r²SCAN-L run on Ba3Fe2SnO9 (P4/mmm), neutral Ba vacancy (site 2 of 2), 30-atom cell finished: DOS within ~0.4 eV of EF = 0.297 states/eV per atom, degree of spin polarisation around EF = -29.20 %, net μ_spin per cell = 15.13 μ_B, largest local magnetic moment (spin contribution) = 2.903 μ_B